Simulation summary

| formula | space group | system | theory | remark | result |
|---|---|---|---|---|---|
| Fe3Mo/a-Al2O3 interface | - | - | r2SCAN | a learned potential made the glass; this method failed a lab check: effective work function on HfO₂ | effective gate work function φm,eff 4.252 eV |
| NiPtP | P21/m | - | r2SCAN | - | theoretical band gap with SOC 0.00 eV |
| (100) Y17Bi6GaO36 surface | P1 | - | r2SCAN | may be polar | E_surf 1.1 J/m² |
| Au3NbTe4 | P-43m | - | r2SCAN+rVV10 | - | elastic modulus c11 61.2 GPa; elastic modulus c12 19.7 GPa; elastic modulus c44 17.2 GPa |
| KCoTiS3 | P21/m | - | r2SCAN | - | ⟨q_Bader⟩(K) 0.83 e; ⟨q_Bader⟩(Co) 0.60 e; ⟨q_Bader⟩(Ti) 1.81 e; ⟨q_Bader⟩(S) -1.08 e |
| chromatite (CaCrO4) | - | Dy substitutional on Ca, at the allowed chemical potentials that minimize its formation energy | r2SCAN with HSE06 band edges | further charges may be stable; Its formation energy is below zero at every Fermi level, so either the crystal takes up this defect in bulk, or a competing phase that would limit it isn't listed | charge-state +1 formation energy (EF at the VB maximum) -2.72 eV; charge-state 0 formation energy (EF at the VB maximum) -0.15 eV |
| ZnGa4Al15 | P4/mmm | - | r2SCAN | - | interband ε2 at 3 eV 6.5; interband ε2 at 5 eV 1.2 |
| BaCaZnP2 | Cmc21 | - | HSE06 + spin-orbit coupling | - | thermopower S (undoped, a direction, 600 K) -715 uV/K; thermopower S (undoped, a direction, 900 K) -487 uV/K; Seebeck tensor component Sbb at 600 K without doping -421 uV/K; Seebeck tensor component Sbb at 900 K without doping -205 uV/K; Seebeck tensor component Scc at 600 K without doping 521 uV/K; Seebeck tensor component Scc at 900 K without doping 369 uV/K |